Calculated properties

Formula & Symmetry & Functional & Result \\
\hline
Ba$_3$Cr$_2$O$_7$ & P-1, No. 2 & r2SCAN+U & stiffness matrix element C$_{44}$ 46.0 GPa; stiffness matrix element C$_{55}$ 47.4 GPa; stiffness matrix element C$_{66}$ 97.5 GPa; stiffness matrix element C$_{14}$ 1.0 GPa; stiffness matrix element C$_{15}$ -2.9 GPa; stiffness matrix element C$_{16}$ 11.4 GPa \\
MgPd$_4$Bi & C2/m, No. 12 & r2SCAN & stiffness matrix element C$_{11}$ 171 GPa; stiffness matrix element C$_{12}$ 122 GPa; stiffness matrix element C$_{13}$ 102 GPa; stiffness matrix element C$_{22}$ 150 GPa; stiffness matrix element C$_{23}$ 117 GPa; stiffness matrix element C$_{33}$ 137 GPa \\
CsFe(SO$_4$)$_2$ & P-3, No. 147 & r2SCAN+U & stiffness matrix element C$_{11}$ 73.9 GPa; stiffness matrix element C$_{12}$ 7.3 GPa; stiffness matrix element C$_{13}$ 18.0 GPa; stiffness matrix element C$_{33}$ 36.0 GPa; stiffness matrix element C$_{44}$ 21.3 GPa; stiffness matrix element C$_{14}$ -2.9 GPa \\
Fe$_2$Co$_5$Si & Pbam, No. 55 & r2SCAN & stiffness matrix element C$_{44}$ 135 GPa; stiffness matrix element C$_{55}$ 97.0 GPa; stiffness matrix element C$_{66}$ 29.5 GPa \\
copper ultraphosphate & P-1, No. 2 & r2SCAN & stiffness matrix element C$_{24}$ -3.7 GPa; stiffness matrix element C$_{25}$ -2.0 GPa; stiffness matrix element C$_{26}$ -0.3 GPa; stiffness matrix element C$_{34}$ -15.2 GPa; stiffness matrix element C$_{35}$ -5.4 GPa; stiffness matrix element C$_{36}$ 6.5 GPa \\
Ba$_3$Zn$_4$Sn$_4$ & Immm, No. 71 & r2SCAN & stiffness matrix element C$_{11}$ 96.0 GPa; stiffness matrix element C$_{12}$ 20.3 GPa; stiffness matrix element C$_{13}$ 28.1 GPa; stiffness matrix element C$_{22}$ 63.0 GPa; stiffness matrix element C$_{23}$ 26.2 GPa; stiffness matrix element C$_{33}$ 87.2 GPa \\
Mn3Sn(PO4)4 & Pm & r2SCAN+U & stiffness matrix element C$_{46}$ 1.6 GPa \\
Nb$_3$VMo$_8$ & Immm, No. 71 & r2SCAN & stiffness matrix element C$_{44}$ 82.1 GPa; stiffness matrix element C$_{55}$ 82.3 GPa; stiffness matrix element C$_{66}$ 145 GPa \\
CaYRh$_2$Zn & Imm2, No. 44 & r2SCAN & stiffness matrix element C$_{11}$ 151 GPa; stiffness matrix element C$_{12}$ 100 GPa; stiffness matrix element C$_{13}$ 64.2 GPa; stiffness matrix element C$_{22}$ 164 GPa; stiffness matrix element C$_{23}$ 49.6 GPa; stiffness matrix element C$_{33}$ 141 GPa \\
Zr$_2$Cr$_3$Fe & Amm2, No. 38 & r2SCAN & stiffness matrix element C$_{11}$ 143 GPa; stiffness matrix element C$_{12}$ 68.2 GPa; stiffness matrix element C$_{13}$ 38.8 GPa; stiffness matrix element C$_{22}$ 154 GPa; stiffness matrix element C$_{23}$ 40.5 GPa; stiffness matrix element C$_{33}$ 175 GPa \\
AcN$_2$ & C2/c, No. 15 & r2SCAN & stiffness matrix element C$_{44}$ 68.0 GPa; stiffness matrix element C$_{55}$ 56.6 GPa; stiffness matrix element C$_{66}$ 36.6 GPa; stiffness matrix element C$_{15}$ -30.4 GPa; stiffness matrix element C$_{25}$ 21.1 GPa; stiffness matrix element C$_{35}$ -6.4 GPa \\
Sc$_2$AsSe & Pmmn, No. 59 & r2SCAN & stiffness matrix element C$_{11}$ 160 GPa; stiffness matrix element C$_{12}$ 33.5 GPa; stiffness matrix element C$_{13}$ 66.9 GPa; stiffness matrix element C$_{22}$ 210 GPa; stiffness matrix element C$_{23}$ 32.0 GPa; stiffness matrix element C$_{33}$ 155 GPa \\
Sr$_3$RuO$_6$ & R-3, No. 148 & r2SCAN & stiffness matrix element C$_{15}$ 8.1 GPa \\
Nb$_5$Ir$_4$Pt & P4/mmm, No. 123 & r2SCAN & stiffness matrix element C$_{11}$ 451 GPa; stiffness matrix element C$_{12}$ 147 GPa; stiffness matrix element C$_{13}$ 190 GPa; stiffness matrix element C$_{33}$ 467 GPa; stiffness matrix element C$_{44}$ 139 GPa; stiffness matrix element C$_{66}$ 48.7 GPa \\
ZnInAlSe$_4$ & I-4, No. 82 & r2SCAN+rVV10 and r2SCAN & stiffness matrix element C$_{11}$ 63.4 GPa; stiffness matrix element C$_{12}$ 38.6 GPa; stiffness matrix element C$_{13}$ 32.2 GPa; stiffness matrix element C$_{33}$ 62.1 GPa; stiffness matrix element C$_{44}$ 32.2 GPa; stiffness matrix element C$_{66}$ 39.0 GPa \\
CuInBi & F-43m, No. 216 & r2SCAN & stiffness matrix element C$_{11}$ 99.4 GPa; stiffness matrix element C$_{12}$ 48.4 GPa; stiffness matrix element C$_{44}$ 1.8 GPa \\